Fe2P3O10Cl (C2) / DFT-r2SCAN / cell volume 512.0 Å³ / number of formula units Z 2
ZnK2GeO4 (I-4) / SevenNet-l3i5 (machine-learned potential) / unit cell volume 255.0 Å³ / number of atoms in the cell 16 / volume per atom 15.94 Å³
Zn5Ir3 (Cmmm) / DFT-r2SCAN / unit-cell volume (Z = 2) 216.8 Å³
Tl2SiF6 (Fm-3m) / r2SCAN+rVV10 / unit cell volume (36 atoms) 580.0 Å³
Au2Cs2I5Br (Fmm2) / SevenNet-l3i5 (machine-learned potential) / unit cell volume 1719 Å³ / number of atoms in the cell 40 / volume per atom 42.98 Å³
PtNa2O3 (C2/m) / DFT-PBEsol / unit cell volume (Z = 4) 270.1 Å³
Pd2PtCo3 (C2/m) / DFT-PBEsol / cell volume 153.6 Å³ / number of atoms in the cell 12
ErNaP2S6 (P-1) / DFT-r2SCAN / cell volume (20 atoms) 448.0 Å³